First-principles data

| crystal | space group | theory | Mg5CdS3Se3–Mg5CdTe3Se3 mixing energy (Pmm2 endmembers as reference) [meV atom⁻¹] |
|---|---|---|---|
| orthorhombic CdMg5TeS2Se3 | Pmm2 | hybrid DFT (HSE06) | 22.36 |